Calculated properties

Calculations on Zn5Ag (P4/mmm) with MACE-MPA-0 (machine-learned potential) yield a unit cell volume (Z = 1) of 92.11 Å³.

With LDA, we obtain for TaAsP (Cm) a volume of the conventional unit cell of 195.8 Å³ and a number of formula units Z of 4.

With r²SCAN, we obtain for Heusler Rh2CuSn a unit cell volume of 233.3 Å³, a number of atoms in the cell of 16 and a volume per atom of 14.58 Å³.

With GGA-PBEsol, we obtain for Zr4CoNi3Bi4 (P-43m) a volume of the conventional unit cell (12 atoms) of 236.1 Å³.

Calculations on MoCrFe (R-3m) with r²SCAN yield a volume of the unit cell (hexagonal axes) of 695.5 Å³, a number of formula units Z of 18 and a volume per atom of 12.88 Å³.

With r²SCAN, we obtain for Ir4MgZnHf2 (I4/mmm) a cell volume of 249.8 Å³, a number of atoms in the cell of 16 and a volume per atom of 15.62 Å³.

With LDA, we obtain for Ag2CuPS4 (I-4) a unit cell volume of 301.7 Å³, a number of formula units Z of 2 and a volume per atom of 18.86 Å³.

With HSE06+D3, we obtain for chlorothiazide form I (C7H6ClN3O4S2) a unit cell volume of 261.2 Å³ and a number of atoms in the cell of 23.

With r²SCAN, we obtain for CrNi6Bi (P4/mmm) a conventional cell volume (8 atoms) of 99.40 Å³.

With r2SCAN+rVV10, we obtain for Ag4CuAl2F12 (P-1) a unit cell volume (19 atoms) of 225.7 Å³.

With LDA, we obtain for potassium chloride (Pm-3m) a unit cell volume (2 atoms) of 47.69 Å³ and a volume per atom of 23.85 Å³.

Calculations on Pb3Ge3S2Se4 (P-3m1) with PET-OMat-S (machine-learned potential) yield a cell volume (Z = 1) of 303.9 Å³.

With r²SCAN, we obtain for Pb4TaNbO9 (P3c1) a volume of the unit cell (30 atoms) of 502.3 Å³.

Calculations on Mn2TiWO6 (R3) with r²SCAN yield a unit-cell volume (hexagonal axes, 30 atoms) of 327.9 Å³.

Calculations on Ba2CdAs2 (Pmmn) with r²SCAN yield a cell volume of 328.8 Å³, a number of formula units Z of 2 and a volume per atom of 32.88 Å³.

With PET-MAD-S 1.6+D3(BJ) (machine-learned potential), we obtain for antimony telluride (R-3m) a unit cell volume (hexagonal axes, 15 atoms) of 493.3 Å³.